First-principles data

Ga2B2AsSb3 in Pm by rev-vdW-DF2 -> unit cell volume 183.1 Å³, number of atoms in the cell 8
Cu4KS3 in P4/mmm by r2SCAN+rVV10 -> cell volume 135.4 Å³, number of atoms in the cell 8